First-principles data

compound  symmetry  method  result
Al2 C2 W3 Zr1  P3m1, no. 156  PET-OMat-S (machine-learned potential)  conventional cell volume 114.2 Å³; number of atoms in the cell 8
Cd1 Mg1 S2  P4/mmm, no. 123  PBEsol  conventional cell volume (4 atoms) 74.97 Å³; volume per atom 18.74 Å³
Nb4 Zn3  P6/mmm, no. 191  r2SCAN  conventional cell volume 112.5 Å³; number of atoms in the cell 7; volume per atom 16.07 Å³
Al1 B4 N3 P2  R3m, no. 160  PET-MAD-S 1.6 (machine-learned potential)  conventional cell volume (hexagonal axes, 30 atoms) 272.9 Å³; volume per atom 9.095 Å³
As1 C1 Mo3  Cmcm, no. 63  r2SCAN  conventional cell volume 272.8 Å³; number of formula units Z 4
Al3 Ga5 O14 Pd1  P1, no. 1  r2SCAN  conventional cell volume (Z = 1) 217.6 Å³
Cl6 Cs2 Cu1 Mn1  I4/mmm, no. 139  PBEsol  conventional cell volume (Z = 2) 506.1 Å³
Hf2ZrGeO8  Pmm2  MACE-MPA-0 (machine-learned potential)  conventional cell volume 134.5 Å³; number of formula units Z 1
Fe1 Nb1 Zn2  P4/mmm, no. 123  MACE-MPA-0 (machine-learned potential)  conventional cell volume 58.70 Å³; number of formula units Z 1
Hg1 Nb3  Pm-3n, no. 223  rMS-RPBEl  conventional cell volume 146.0 Å³; number of atoms in the cell 8
Ni2 Th1  P6/mmm, no. 191  r2SCAN  conventional cell volume 54.33 Å³; number of atoms in the cell 3
Co1 Ir1 Pd1 Y4  P2/m, no. 10  PET-OMat-S (machine-learned potential)  conventional cell volume 315.9 Å³; number of formula units Z 2; volume per atom 22.57 Å³
geikielite (MgTiO3)  R-3, no. 148  HSE06+D3  conventional cell volume (hexagonal axes, 30 atoms) 297.3 Å³; volume per atom 9.910 Å³
Ru7Al2  P-3m1  PET-OMat-S (machine-learned potential)  conventional cell volume (9 atoms) 126.1 Å³
Cr3 O8 Tl1  C2/m, no. 12  r2SCAN  conventional cell volume 373.4 Å³; number of atoms in the cell 24
Fe2 Gd1 Ge7 Ho2  Amm2, no. 38  PBE+U  conventional cell volume 446.2 Å³; number of formula units Z 2
Pt1 Si3 Ti4  Cmmm, no. 65  vdW-DF3-opt1  conventional cell volume 229.8 Å³; number of formula units Z 2
Mo1 O5 Y2  P-1, no. 2  r2SCAN  conventional cell volume 418.2 Å³; number of formula units Z 4
Ge1 Pt2 Si1  P2_1/m, no. 11  PBE  conventional cell volume 129.4 Å³; number of formula units Z 2; volume per atom 16.17 Å³
GaBP2  P-4m2  r2SCAN+D4  conventional cell volume 61.93 Å³; number of atoms in the cell 4
In1 S3 Si1  P-31m, no. 162  rVV10  conventional cell volume (10 atoms) 224.4 Å³; volume per atom 22.44 Å³
Al3 Cu1  P4/mmm, no. 123  r2SCAN  conventional cell volume (Z = 1) 58.35 Å³
P4 Pd1 Si5  I-4, no. 82  r2SCAN+rVV10  conventional cell volume 370.0 Å³; number of atoms in the cell 20; volume per atom 18.50 Å³
Cl1 Na2 O1 Rb1  P4/mbm, no. 127  PBEsol  conventional cell volume (10 atoms) 226.8 Å³